* rhombohedral La$_3$Ni$_7$Ag$_2$ (R$\bar{3}$m, #166): DFT-r2SCAN Fermi-level DOS projected onto La 5d orbitals (per eV per La atom) 0.54, Fermi-level DOS projected onto La 4f orbitals (per eV per La atom) 0.065, Fermi-level DOS projected onto Ni 3d orbitals (per eV per Ni atom) 0.47, Fermi-level DOS projected onto Ag 4d orbitals (per eV per Ag atom) 0.051
* tetragonal SrPd$_2$InSi (P4/nmm, #129): DFT-r2SCAN Fermi-level DOS projected onto Sr 4d orbitals (per eV per Sr atom) 0.54, Fermi-level DOS projected onto Pd 4d orbitals (per eV per Pd atom) 0.27, Fermi-level DOS projected onto In 5s orbitals (per eV per In atom) 0.053, Fermi-level DOS projected onto In 5p orbitals (per eV per In atom) 0.72, Fermi-level DOS projected onto Si 3p orbitals (per eV per Si atom) 0.60
* trigonal Ba$_2$CrTiSe$_6$ (P$\bar{3}$m1, #164): r²SCAN+rVV10 Fermi-level DOS projected onto Ba 5d orbitals (per eV per Ba atom) 0.12, Fermi-level DOS projected onto Cr 3d orbitals (per eV per Cr atom) 0.36, Fermi-level DOS projected onto Ti 3d orbitals (per eV per Ti atom) 0.11, Fermi-level DOS projected onto Se 4p orbitals (per eV per Se atom) 1.05
* monoclinic La$_2$AuAl$_2$ (C2/m, #12): DFT-r2SCAN Fermi-level DOS projected onto La 5d orbitals (per eV per La atom) 0.91, Fermi-level DOS projected onto La 4f orbitals (per eV per La atom) 0.099, Fermi-level DOS projected onto Au 5d orbitals (per eV per Au atom) 0.11, Fermi-level DOS projected onto Al 3p orbitals (per eV per Al atom) 0.70
* cubic TiNbMo$_2$ (Fm$\bar{3}$m, #225): DFT-r2SCAN Fermi-level DOS projected onto Ti 3d orbitals (per eV per Ti atom) 1.10, Fermi-level DOS projected onto Nb 4d orbitals (per eV per Nb atom) 0.55, Fermi-level DOS projected onto Mo 4d orbitals (per eV per Mo atom) 1.13
* PtBiAs (P213): DFT-r2SCAN Fermi-level DOS projected onto Pt 5d orbitals (per eV per Pt atom) 0.055, Fermi-level DOS projected onto Bi 6s orbitals (per eV per Bi atom) 0.012, Fermi-level DOS projected onto Bi 6p orbitals (per eV per Bi atom) 0.12, Fermi-level DOS projected onto As 4s orbitals (per eV per As atom) 0.016, Fermi-level DOS projected onto As 4p orbitals (per eV per As atom) 0.12
* Ni9Pt2Sb (P4/mmm): DFT-r2SCAN Fermi-level DOS projected onto Ni 3d orbitals (per eV per Ni atom) 1.27, Fermi-level DOS projected onto Pt 5d orbitals (per eV per Pt atom) 0.49, Fermi-level DOS projected onto Sb 5s orbitals (per eV per Sb atom) 0.053, Fermi-level DOS projected onto Sb 5p orbitals (per eV per Sb atom) 0.27
* orthorhombic CaYNi$_2$Ge$_4$ (Amm2, #38): DFT-r2SCAN Fermi-level DOS projected onto Ca 3d orbitals (per eV per Ca atom) 0.21, Fermi-level DOS projected onto Y 4d orbitals (per eV per Y atom) 0.43, Fermi-level DOS projected onto Ni 3d orbitals (per eV per Ni atom) 0.43, Fermi-level DOS projected onto Ge 4s orbitals (per eV per Ge atom) 0.045, Fermi-level DOS projected onto Ge 4p orbitals (per eV per Ge atom) 0.22